Pb5STe4 (space group I4/mmm); CHGNet 0.3.0 (machine-learned potential); unit cell volume: 683.3 Å³; number of atoms in the cell: 20
InBO2 (space group P1); DFT-r2SCAN; unit cell volume (24 atoms): 379.4 Å³; volume per atom: 15.81 Å³
altaite (lead monotelluride); DFT-PBE; unit cell volume: 283.4 Å³; number of atoms in the cell: 8
TaNi4Be (space group I4/mmm); DFT-r2SCAN; unit cell volume (24 atoms): 261.8 Å³
barium zirconium selenide (space group Pm-3m); DFT (LDA); unit cell volume (5 atoms): 137.0 Å³; volume per atom: 27.40 Å³
Ti2NbAl5 (space group Pmm2); PET-OMat-S (machine-learned potential); unit cell volume (8 atoms): 129.1 Å³; volume per atom: 16.14 Å³
K3Zn2HgSb3 (space group R32); revPBE+D3(BJ); unit cell volume (hexagonal axes): 857.7 Å³; number of formula units Z: 3
NaHgAsO4 (space group Cmcm); DFT-r2SCAN; unit cell volume (28 atoms): 394.0 Å³